Simulation summary

WC-type niobium nitride [P-6m2, No. 187], mobile holes (h⁺) | HSE06 + spin-orbit coupling | highest power factor over relaxation time (with a coefficient of at least 100 microvolt per K, 900 K) 57 ×10¹⁰ W/(m K² s)
Cu2Al2Te3S [C2, No. 5], mobile holes (h⁺) | HSE06 + spin-orbit coupling | highest power factor over relaxation time (with a coefficient of at least 100 microvolt per K, 300 K) 5.6 ×10¹⁰ W/(m K² s)
matlockite (lead chlorofluoride), free carriers (electrons) | r2SCAN + spin-orbit coupling | highest power factor over relaxation time (300 K) 14 ×10¹⁰ W/(m K² s) | highest power factor over relaxation time (600 K) 31 ×10¹⁰ W/(m K² s) | highest power factor over relaxation time (900 K) 45 ×10¹⁰ W/(m K² s)
CaBiO3 [P21/c, No. 14], mobile holes (h⁺) | r2SCAN + spin-orbit coupling (remark: The undoped crystal's own electrons and holes change the coefficient by 10 μV/K or more up to 10¹⁹ per cm³ at 900 K, and the second set's often at heavier doping and lower temperature too. Those values hang on the gap, and on giving electrons and holes the same relaxation time. r2SCAN usually makes a gap too narrow. HSE06 gives these bands a gap of 1.44 eV) | highest power factor over relaxation time (300 K) 15 ×10¹⁰ W/(m K² s) | highest power factor over relaxation time (600 K) 27 ×10¹⁰ W/(m K² s) | highest power factor over relaxation time (900 K) 35 ×10¹⁰ W/(m K² s)
sulfur [P3221, No. 154], free carriers (electrons) | HSE06 + spin-orbit coupling | highest power factor over relaxation time (300 K) 14 ×10¹⁰ W/(m K² s) | highest power factor over relaxation time (600 K) 26 ×10¹⁰ W/(m K² s) | highest power factor over relaxation time (900 K) 36 ×10¹⁰ W/(m K² s)
IrBi2 [P21/c, No. 14], mobile holes (h⁺) | HSE06 + spin-orbit coupling | highest power factor over relaxation time (with a coefficient of at least 100 microvolt per K, 300 K) 15 ×10¹⁰ W/(m K² s)
Ag2Ga2Te3S [C2], electrons | HSE06 + spin-orbit coupling | highest power factor over relaxation time (300 K) 1.4 ×10¹⁰ W/(m K² s) | highest power factor over relaxation time (600 K) 4.7 ×10¹⁰ W/(m K² s) | highest power factor over relaxation time (900 K) 13 ×10¹⁰ W/(m K² s)
AlSiP [P3m1, No. 156], free carriers (electrons) | r2SCAN + spin-orbit coupling | highest power factor over relaxation time (300 K) 12 ×10¹⁰ W/(m K² s) | highest power factor over relaxation time (600 K) 39 ×10¹⁰ W/(m K² s) | highest power factor over relaxation time (900 K) 79 ×10¹⁰ W/(m K² s)
Li2B2Se5 [C2/c], holes | r2SCAN + spin-orbit coupling | highest power factor over relaxation time (300 K) 11 ×10¹⁰ W/(m K² s) | highest power factor over relaxation time (600 K) 20 ×10¹⁰ W/(m K² s) | highest power factor over relaxation time (900 K) 25 ×10¹⁰ W/(m K² s)
ordered Mg0.75Hg0.25Te [P-43m, No. 215], free carriers (electrons) | r2SCAN + spin-orbit coupling | highest power factor over relaxation time (300 K) 3.2 ×10¹⁰ W/(m K² s) | highest power factor over relaxation time (600 K) 8.8 ×10¹⁰ W/(m K² s) | highest power factor over relaxation time (900 K) 16 ×10¹⁰ W/(m K² s)
luzonite-type In0.25Ga0.75As, free carriers (electrons) | HSE06 + spin-orbit coupling | highest power factor over relaxation time (with a coefficient of at least 100 microvolt per K, 600 K) 2.5 ×10¹⁰ W/(m K² s)
6R-CaSi2 [R-3m], electrons | HSE06 + spin-orbit coupling | highest power factor over relaxation time (300 K) 1.6 ×10¹⁰ W/(m K² s) | highest power factor over relaxation time (600 K) 6.0 ×10¹⁰ W/(m K² s)
LaInF6 [Fm-3m, No. 225], free carriers (electrons) | r2SCAN + spin-orbit coupling | highest power factor over relaxation time (300 K) 3.5 ×10¹⁰ W/(m K² s) | highest power factor over relaxation time (600 K) 8.8 ×10¹⁰ W/(m K² s) | highest power factor over relaxation time (900 K) 12 ×10¹⁰ W/(m K² s)
BiGaCl4 [C2/c], electrons | r2SCAN + spin-orbit coupling | highest power factor over relaxation time (300 K) 6.4 ×10¹⁰ W/(m K² s) | highest power factor over relaxation time (600 K) 9.5 ×10¹⁰ W/(m K² s) | highest power factor over relaxation time (900 K) 9.6 ×10¹⁰ W/(m K² s)
CdInPS [R3m, No. 160], mobile holes (h⁺) | HSE06 + spin-orbit coupling | highest power factor over relaxation time (with a coefficient of at least 100 microvolt per K, 300 K) 8.5 ×10¹⁰ W/(m K² s)
copper tantalum telluride [P-43m, No. 215], mobile holes (h⁺) | r2SCAN + spin-orbit coupling (remark: The undoped crystal's own electrons and holes change the coefficient by 10 μV/K or more up to 10¹⁸ per cm³ at 900 K, and the second set's often at heavier doping and lower temperature too. Those values hang on the gap, and on giving electrons and holes the same relaxation time. r2SCAN usually makes a gap too narrow. HSE06 gives these bands a gap of 1.58 eV) | highest power factor over relaxation time (300 K) 7.3 ×10¹⁰ W/(m K² s) | highest power factor over relaxation time (600 K) 24 ×10¹⁰ W/(m K² s) | highest power factor over relaxation time (900 K) 41 ×10¹⁰ W/(m K² s)
RbVO2(SeO4)·3H2O [P21, No. 4], free carriers (electrons) | HSE06 + spin-orbit coupling | highest power factor over relaxation time (300 K) 17 ×10¹⁰ W/(m K² s) | highest power factor over relaxation time (600 K) 25 ×10¹⁰ W/(m K² s) | highest power factor over relaxation time (900 K) 27 ×10¹⁰ W/(m K² s)
Tl4O3 [P21/m, No. 11], free carriers (electrons) | HSE06 + spin-orbit coupling | highest power factor over relaxation time (with a coefficient of at least 100 microvolt per K, 300 K) 4.3 ×10¹⁰ W/(m K² s) | highest power factor over relaxation time (with a coefficient of at least 100 microvolt per K, 600 K) 15 ×10¹⁰ W/(m K² s)
BaAu2F8 [I-4, No. 82], free carriers (electrons) | HSE06 + spin-orbit coupling (remark: The electrons are so heavy that they may hop rather than move in bands, which the calculation assumes) | highest power factor over relaxation time (300 K) 4.8 ×10¹⁰ W/(m K² s) | highest power factor over relaxation time (600 K) 5.1 ×10¹⁰ W/(m K² s) | highest power factor over relaxation time (900 K) 4.3 ×10¹⁰ W/(m K² s)
InAlF4 [C2/c], holes | HSE06 + spin-orbit coupling | highest power factor over relaxation time (300 K) 9.6 ×10¹⁰ W/(m K² s) | highest power factor over relaxation time (600 K) 18 ×10¹⁰ W/(m K² s) | highest power factor over relaxation time (900 K) 26 ×10¹⁰ W/(m K² s)
Ba5Sb2O2 [P4/mmm], holes | HSE06 + spin-orbit coupling | highest power factor over relaxation time (300 K) 3.1 ×10¹⁰ W/(m K² s) | highest power factor over relaxation time (600 K) 9.6 ×10¹⁰ W/(m K² s) | highest power factor over relaxation time (900 K) 17 ×10¹⁰ W/(m K² s)
Ba2ScTaS6 [P21/c, No. 14], mobile holes (h⁺) | HSE06 + spin-orbit coupling | highest power factor over relaxation time (300 K) 19 ×10¹⁰ W/(m K² s) | highest power factor over relaxation time (600 K) 44 ×10¹⁰ W/(m K² s) | highest power factor over relaxation time (900 K) 58 ×10¹⁰ W/(m K² s)
ZrPdGe [Pnma, No. 62], mobile holes (h⁺) | r2SCAN + spin-orbit coupling (remark: The undoped crystal's own electrons and holes change the coefficient by 10 μV/K or more up to 10²⁰ per cm³ at 300 K, up to 10²¹ at 600 K and up to 10²¹ at 900 K, and the second set's often at heavier doping and lower temperature too. Those values, of which some even have their sign reversed, hang on the overlap, and on giving electrons and holes the same relaxation time. HSE06 gives these bands no gap) | highest power factor over relaxation time (300 K) 11 ×10¹⁰ W/(m K² s) | highest power factor over relaxation time (600 K) 19 ×10¹⁰ W/(m K² s) | highest power factor over relaxation time (900 K) 15 ×10¹⁰ W/(m K² s)
LaCuSnSe3 [P21/m], holes | r2SCAN + spin-orbit coupling (remark: The undoped crystal's own electrons and holes change the coefficient by 10 μV/K or more up to 10¹⁸ per cm³ at 900 K, and the second set's often at heavier doping and lower temperature too. Those values hang on the gap, and on giving electrons and holes the same relaxation time. r2SCAN usually makes a gap too narrow) | highest power factor over relaxation time (300 K) 6.5 ×10¹⁰ W/(m K² s) | highest power factor over relaxation time (600 K) 16 ×10¹⁰ W/(m K² s) | highest power factor over relaxation time (900 K) 23 ×10¹⁰ W/(m K² s)
ordered GeSe0.2S0.8 [C2/m, No. 12], free carriers (electrons) | HSE06 + spin-orbit coupling | highest power factor over relaxation time (with a coefficient of at least 100 microvolt per K, 300 K) 8.0 ×10¹⁰ W/(m K² s) | highest power factor over relaxation time (with a coefficient of at least 100 microvolt per K, 600 K) 38 ×10¹⁰ W/(m K² s)
monoclinic Ba2BiSbO6, free carriers (electrons) | r2SCAN + spin-orbit coupling | highest power factor over relaxation time (300 K) 9.5 ×10¹⁰ W/(m K² s) | highest power factor over relaxation time (600 K) 31 ×10¹⁰ W/(m K² s) | highest power factor over relaxation time (900 K) 53 ×10¹⁰ W/(m K² s)
SrCa5O6 [C2/m, No. 12], mobile holes (h⁺) | r2SCAN + spin-orbit coupling | highest power factor over relaxation time (300 K) 21 ×10¹⁰ W/(m K² s) | highest power factor over relaxation time (600 K) 57 ×10¹⁰ W/(m K² s) | highest power factor over relaxation time (900 K) 77 ×10¹⁰ W/(m K² s)
BiAsSe3 [R3m, No. 160], free carriers (electrons) | r2SCAN + spin-orbit coupling (remark: The undoped crystal's own electrons and holes change the coefficient by 10 μV/K or more up to 10¹⁸ per cm³ at 600 K and up to 10¹⁹ at 900 K, and the second set's often at heavier doping and lower temperature too. Those values hang on the gap, and on giving electrons and holes the same relaxation time. r2SCAN usually makes a gap too narrow. HSE06 gives these bands a gap of 0.46 eV) | highest power factor over relaxation time (with a coefficient of at least 100 microvolt per K, 600 K) 12 ×10¹⁰ W/(m K² s) | highest power factor over relaxation time (with a coefficient of at least 100 microvolt per K, 900 K) 37 ×10¹⁰ W/(m K² s)
BaMgSi [P4/nmm, No. 129], mobile holes (h⁺) | r2SCAN + spin-orbit coupling (remark: The undoped crystal's own electrons and holes change the coefficient by 10 μV/K or more up to 10²⁰ per cm³ at 300 K, up to 10²⁰ at 600 K and up to 10²¹ at 900 K, and the second set's often at heavier doping and lower temperature too. Those values hang on the overlap, and on giving electrons and holes the same relaxation time. r2SCAN can close a real gap. HSE06 gives these bands no gap) | highest power factor over relaxation time (300 K) 2.2 ×10¹⁰ W/(m K² s) | highest power factor over relaxation time (600 K) 6.1 ×10¹⁰ W/(m K² s) | highest power factor over relaxation time (900 K) 11 ×10¹⁰ W/(m K² s)
Ag2Te4O11 [P-1], electrons | r2SCAN + spin-orbit coupling | highest power factor over relaxation time (with a coefficient of at least 100 microvolt per K, 300 K) 7.7 ×10¹⁰ W/(m K² s)
ordered Hf0.25Ti0.75O2 [P-1, No. 2], mobile holes (h⁺) | HSE06 + spin-orbit coupling | highest power factor over relaxation time (300 K) 16 ×10¹⁰ W/(m K² s) | highest power factor over relaxation time (600 K) 32 ×10¹⁰ W/(m K² s) | highest power factor over relaxation time (900 K) 41 ×10¹⁰ W/(m K² s)
yttrium fluoride [Cmcm, No. 63], mobile holes (h⁺) | HSE06 + spin-orbit coupling | highest power factor over relaxation time (300 K) 19 ×10¹⁰ W/(m K² s) | highest power factor over relaxation time (600 K) 26 ×10¹⁰ W/(m K² s) | highest power factor over relaxation time (900 K) 27 ×10¹⁰ W/(m K² s)